DFT results

- AlMn3Ti4 (space group P4/mmm): DFT (r2SCAN) ε2 at 0.5 eV excluding the intraband (Drude) term 35, ε2 at 0.75 eV excluding the intraband (Drude) term 29, ε2 at 1 eV excluding the intraband (Drude) term 33, ε2 at 1.25 eV excluding the intraband (Drude) term 33, ε2 at 1.5 eV excluding the intraband (Drude) term 31, ε2 at 2 eV excluding the intraband (Drude) term 26
- B20 GeRu (space group P2_13): DFT (r2SCAN) main component Vzz of the EFG tensor at Ru 11.5 ×10²¹ V/m², Ru quadrupolar asymmetry parameter ηQ 0.00, absolute value of eQV_zz/h at the ruthenium nucleus 127 MHz, Ru NQR frequency ν_NQR (highest line) 38.2 MHz, main component Vzz of the EFG tensor at Ge -8.74 ×10²¹ V/m², Ge quadrupolar asymmetry parameter ηQ 0.00
- Si(NH3)2F4·2NH3 (space group Cmce): r²SCAN+rVV10 second-order elastic constant C44 5.2 GPa, second-order elastic constant C55 4.1 GPa, second-order elastic constant C66 7.8 GPa
- GaMnO6Ta (space group P4_2nm): r²SCAN+U electron effective mass mn* (density of states) 1.0 m0, CB effective density of states at 300 K 2.5e+19 cm^-3, E(next same-spin CB) − E(lowest CB) 0.25 eV, hole effective mass 1.7 m0, mh* (DOS) 1.7 m0, 300 K effective density of valence-band states NV 5.7e+19 cm^-3
- AlMnPtTi (space group F-43m), at 300 kelvin: DFT (r2SCAN) frequency ω at which the normalized cumulative κL reaches 50% 75 cm⁻¹, frequency ω at which the normalized cumulative κL reaches 90% 255 cm⁻¹
- MoO6TeZn (space group P2_12_12): r²SCAN and r²SCAN+rVV10 refractive index na (E ∥ a) 2.206, refractive index for light polarized along the b axis 2.256, refractive index nc (E ∥ c) 1.972
- As2ZnZr6 (space group P-62m): DFT (r2SCAN) ⟨V_Bader⟩(Zr) 18.1 Å^3, ⟨V_Bader⟩(Zn) 20.8 Å^3, ⟨V_Bader⟩(As) 25.8 Å^3
- CrGa2Ti5 (space group P-4m2): DFT (r2SCAN) logarithmic volume derivative of the magnetic moment 1.46, B 114 GPa
- HfPr2S5 (space group Pnma): DFT (r2SCAN) K/μ 1.94, P-wave velocity VP 4.87 km/s, transverse speed of sound 2.69 km/s, mean sound speed 3.00 km/s, θ_Debye 320 K, κ_min 0.73 W/mK
- K3O6PaPb2 (space group P-3m1): DFT (r2SCAN) main component Vzz of the EFG tensor at Pb -42.1 ×10²¹ V/m², Pb quadrupolar asymmetry parameter ηQ 0.00, main component Vzz of the EFG tensor at Pa -9.67 ×10²¹ V/m², Pa quadrupolar asymmetry parameter ηQ 0.00, main component Vzz of the EFG tensor at O 5.01 ×10²¹ V/m², O quadrupolar asymmetry parameter ηQ 0.18
- O16Sr2Zr7 (space group R-3), hole self-trapping: DFT (r2SCAN) energy gain upon self-trapping 0.61 eV, energy level above the valence band maximum 1.77 eV, distortion energy E_dist 1.16 eV, hopping energy barrier E_hop 0.38 eV
- CaCl8Co2Cs (space group P-1): hybrid DFT (HSE06) theoretical minimum direct band gap 0.27 eV
- ordered PbZnSe1.5Te0.5 (space group Cm): PET-OMAD-S (machine-learned potential) isotropic shear modulus μ (Hill approximation) 13.81 GPa, Hill-averaged Young's modulus 36.94 GPa, Poisson's ratio (Voigt–Reuss–Hill average) 0.337, speed of sound (longitudinal, polycrystalline) 2.892 km/s, isotropic aggregate VS 1.433 km/s, elastic Debye temperature θD 157.6 K
- K2ZnSiO4 (space group Pca21): hybrid DFT (HSE06) theoretical band gap 5.40 eV
- Al3CuMg2 (space group P6_3/mmc): DFT (r2SCAN) maximum ρλ over the transport axes 19.9 ×10⁻¹⁶ Ω m²
- AmI2Se2 (space group P-1): r²SCAN+rVV10 per-atom electron population of the occupied Am(6d) states 2.1, per-atom electron population of the occupied Am(5f) states 6.4, DOS-weighted average of E − EF over occupied Am 5f states -0.87 eV, per-atom electron population of the occupied Se(4p) states 4.1, DOS-weighted average of E − EF over occupied Se 4p states -2.68 eV, per-atom electron population of the occupied I(5p) states 5.1
- ordered GaAs0.75P0.25 (space group P-43m), holes: r²SCAN+SOC thermopower at 600 K for a doping level of 1e+18 cm⁻³ 561 μV K⁻¹, thermopower at 600 K for a doping level of 1e+19 cm⁻³ 366 μV K⁻¹, thermopower at 600 K for a doping level of 1e+20 cm⁻³ 190 μV K⁻¹, thermopower at 600 K for a doping level of 1e+21 cm⁻³ 76 μV K⁻¹
- PbS3Sn (space group Pnma), at 600 kelvin: r²SCAN+rVV10 percentage ratio of third-order to harmonic forces under classical thermal sampling 24, 4ph percentage of the scattering rate of heat-carrying modes 15, percentage contribution of tunneling to thermal conductivity 22
- Al2Ni5Ti (space group Cmmm): DFT (r2SCAN) atomic volume 11.8 Å³/atom
- HgPbTe3Zn (space group I4mm), at 2 GPa: hybrid DFT (HSE06) near-Fermi-level density of states (DOS, window half-width ≈ 0.2 eV) 0.360 states/eV per atom
- In6SnBi2 (space group Amm2): r²SCAN+rVV10 In–Sn nearest-neighbor distance 3.03 Å, In–Bi nearest-neighbor distance 3.07 Å, nearest-neighbour spacing d(In–In) 3.18 Å
- IrNi12Zn3 (space group P4/mmm): DFT (r2SCAN) per-atom electron population of the occupied Ni(3d) states 8.9, DOS-weighted average of E − EF over occupied Ni 3d states -2.02 eV, per-atom electron population of the occupied Ir(5d) states 8.1, DOS-weighted average of E − EF over occupied Ir 5d states -3.70 eV, per-atom electron population of the occupied Zn(3d) states 10, DOS-weighted average of E − EF over occupied Zn 3d states -7.32 eV
- BaO9Si3Sr2 (space group P-1): DFT (r2SCAN) per-atom electron population of the occupied Ba(5p) states 5.9, barycentre of the filled part of the Ba 5p band referenced to the valence band edge Ev -10.55 eV, per-atom electron population of the occupied Si(3p) states 0.9, barycentre of the filled part of the Si 3p band referenced to the valence band edge Ev -4.04 eV, per-atom electron population of the occupied O(2p) states 5.2, barycentre of the filled part of the O 2p band referenced to the valence band edge Ev -2.25 eV
- amorphous Al-doped Ta2O5 (18 cation % Al): r²SCAN+rVV10 (remark: a learned potential made the glass; this method failed its lab check; its conductivities tend to be low) Allen-Feldman thermal conductivity at 100 K 0.351 W/mK, Allen-Feldman thermal conductivity at 150 K 0.474 W/mK, Allen-Feldman thermal conductivity at 200 K 0.564 W/mK, Allen-Feldman thermal conductivity at 250 K 0.631 W/mK, Allen-Feldman thermal conductivity at 400 K 0.750 W/mK, Allen-Feldman thermal conductivity at 500 K 0.791 W/mK